First-principles data

## TiAl (101) bonded to baddeleyite-structured ZrO2 (001)
r2SCAN+rVV10 results
vertical distance across the interface: 1.36 Å

## Pt (111) bonded to Sc2O3 (110)
r2SCAN+rVV10 results
vertical distance across the interface: 2.06 Å